Compound; Symmetry; Functional; Enthalpy of formation [eV per atom]
orthorhombic LaCu3; No. 62; r²SCAN; -0.1
tetragonal Mg5Ag4; No. 139; r²SCAN; -0.1
orthorhombic Sr3In4Pb; No. 63; r²SCAN; -0.6
tetragonal SrPtZnAl2; No. 107; r²SCAN; -0.7